DFT results

PdZnAl4 [I41/amd] / DFT (r2SCAN) / C11: 150 GPa / C12: 75.4 GPa / C13: 76.9 GPa / C33: 150 GPa / C44: 59.1 GPa / C66: 60.4 GPa
C2H10N2O12S4Zn3 [C2/c] / r2SCAN+rVV10 / C11: 36.7 GPa / C12: 17.1 GPa / C13: 16.1 GPa / C22: 60.4 GPa / C23: 26.2 GPa / C33: 43.7 GPa
ordered PbZr$_{0.5}$Ti$_{0.5}$O$_{3}$ [#8] / DFT (r2SCAN) / C44: 72.6 GPa / C55: 64.3 GPa / C66: 10.5 GPa / C15: -6.0 GPa / C25: 8.8 GPa / C35: 23.7 GPa
Sr2Sb3 [P21/c] / r2SCAN+rVV10 / C11: 62.3 GPa / C12: 23.8 GPa / C13: 22.1 GPa / C22: 64.6 GPa / C23: 19.4 GPa / C33: 66.5 GPa
FeCoRh$_{2}$ [#123] / DFT (r2SCAN) / C11: 372 GPa / C12: 96.1 GPa / C13: 178 GPa / C33: 289 GPa / C44: 136 GPa / C66: 49.9 GPa
CoSiO3 [Pbca] / r2SCAN+U / C11: 183 GPa / C12: 61.0 GPa / C13: 52.5 GPa / C22: 215 GPa / C23: 82.5 GPa / C33: 162 GPa
CaSO$_{3}$ [#11] / DFT (r2SCAN) / C46: 8.8 GPa
Hf$_{3}$Ti$_{3}$GaSb$_{2}$ [#189] / DFT (r2SCAN) / C11: 224 GPa / C12: 85.0 GPa / C13: 90.8 GPa / C33: 180 GPa / C44: 83.7 GPa
Y$_{6}$Ag$_{2}$N [#14] / DFT (r2SCAN) / C11: 114 GPa / C12: 40.9 GPa / C13: 56.5 GPa / C22: 98.0 GPa / C23: 39.6 GPa / C33: 95.9 GPa
SrAgAu$_{2}$Ga$_{2}$ [#164] / DFT (r2SCAN) / C11: 140 GPa / C12: 68.0 GPa / C13: 46.8 GPa / C33: 83.8 GPa / C44: 26.2 GPa / C14: 8.0 GPa
KLaPdO$_{3}$ [#12] / DFT (r2SCAN) / C11: 198 GPa / C12: 62.4 GPa / C13: 39.0 GPa / C22: 250 GPa / C23: 35.0 GPa / C33: 80.9 GPa
CaY$_{5}$S$_{6}$ [#12] / DFT (r2SCAN) / C11: 158 GPa / C12: 50.2 GPa / C13: 70.0 GPa / C22: 158 GPa / C23: 72.8 GPa / C33: 135 GPa
ordered Zr$_{0.5}$Ti$_{1.5}$Se$_{3}$ [#148] / DFT (r2SCAN) / C15: 2.7 GPa
CrTa$_{2}$Se$_{4}$ [#12] / DFT (r2SCAN) / C44: 59.3 GPa / C55: 43.3 GPa / C66: 29.7 GPa / C15: -12.5 GPa / C25: 12.1 GPa / C35: -2.9 GPa
KInGe2O6 [C2/c] / DFT (r2SCAN) / C46: -2.4 GPa
BiFeVO$_{5}$ [#2] / r2SCAN+U / C44: 34.0 GPa / C55: 43.0 GPa / C66: 29.1 GPa / C14: 2.8 GPa / C15: 1.3 GPa / C16: 11.1 GPa
La$_{3}$Pd$_{2}$Ge$_{4}$ [#12] / DFT (r2SCAN) / C11: 127 GPa / C12: 72.0 GPa / C13: 54.6 GPa / C22: 137 GPa / C23: 71.1 GPa / C33: 135 GPa
Ca$_{3}$Al$_{3}$N$_{5}$ [#2] / DFT (r2SCAN) / C45: 8.9 GPa / C46: -25.0 GPa / C56: -13.3 GPa
Pd$_{6}$Zn$_{2}$P [#189] / DFT (r2SCAN) / C11: 203 GPa / C12: 140 GPa / C13: 160 GPa / C33: 154 GPa / C44: 73.1 GPa
ScTi$_{2}$N$_{3}$ [#71] / DFT (r2SCAN) / C11: 518 GPa / C12: 129 GPa / C13: 157 GPa / C22: 538 GPa / C23: 127 GPa / C33: 518 GPa
NiIrTe6 [R-3] / DFT (r2SCAN) / C11: 119 GPa / C12: 39.6 GPa / C13: 54.1 GPa / C33: 105 GPa / C44: 11.0 GPa / C14: 8.9 GPa
AgV$_{2}$(P$_{2}$O$_{7}$)$_{2}$ [#2] / r2SCAN+U / C11: 162 GPa / C12: 54.6 GPa / C13: 48.9 GPa / C22: 167 GPa / C23: 78.9 GPa / C33: 110 GPa
Ta7V6 [R-3m] / DFT (r2SCAN) / C11: 275 GPa / C12: 179 GPa / C13: 169 GPa / C33: 284 GPa / C44: 51.9 GPa / C14: -2.6 GPa
ZrCoGa$_{2}$ [#63] / DFT (r2SCAN) / C44: 87.3 GPa / C55: 133 GPa / C66: 57.5 GPa
NiPdSi2 [Pmc21] / DFT (r2SCAN) / C44: 118 GPa / C55: 102 GPa / C66: 104 GPa
ScRh4CuIn2 [P4/mmm] / DFT (r2SCAN) / C11: 283 GPa / C12: 99.5 GPa / C13: 142 GPa / C33: 242 GPa / C44: 91.5 GPa / C66: 48.2 GPa
SmMn(SeO$_{3}$)$_{2}$Cl [#2] / r2SCAN+U / C45: 5.1 GPa / C46: 2.5 GPa / C56: -1.5 GPa
LaAgSi [#186] / DFT (r2SCAN) / C11: 162 GPa / C12: 55.1 GPa / C13: 50.7 GPa / C33: 99.4 GPa / C44: 43.5 GPa
beta-Gd$_{2}$B$_{4}$O$_{9}$ / DFT (r2SCAN) / C45: -9.4 GPa / C46: -1.8 GPa / C56: -28.8 GPa
RbFeMo2O8 [P-3] / r2SCAN+U / C11: 43.9 GPa / C12: -14.3 GPa / C13: 12.1 GPa / C33: 29.5 GPa / C44: 20.4 GPa / C14: 1.1 GPa
La2IrS5 [Pbam] / DFT (r2SCAN) / C11: 93.7 GPa / C12: 56.9 GPa / C13: 59.4 GPa / C22: 142 GPa / C23: 52.2 GPa / C33: 200 GPa
Zr$_{5}$AgSb$_{3}$ [#193] / DFT (r2SCAN) / C11: 222 GPa / C12: 82.4 GPa / C13: 59.8 GPa / C33: 242 GPa / C44: 50.9 GPa